Simulation summary

At the r²SCAN+rVV10 level, Cs4Pb3Cl10 (I4/mmm) shows a unit cell volume (34 atoms) of 1243 Å³. According to MACE-MPA-0 (machine-learned potential), strontium aluminum niobate (P4/mmm) has a unit cell volume (10 atoms) of 125.2 Å³ and a volume per atom of 12.52 Å³. According to r2SCAN meta-GGA, NaTaN$_2$ (R$\bar{3}$m) has a conventional cell volume (hexagonal axes) of 142.4 Å³ and a number of atoms in the cell of 12. According to r2SCAN meta-GGA, Sc4Rh3Al (P4/mmm) has a volume of the unit cell of 138.1 Å³, a number of formula units Z of 1 and a volume per atom of 17.26 Å³.